At the RPBE level, C5 Sn3 Ta3 V4 [R3m] (compare: mixture) shows a volume in RPBE of 13.90 Å³ per atom, a formation energy in RPBE of -0.334 eV per atom and a largest moment on an atom in RPBE of 0.00 μB.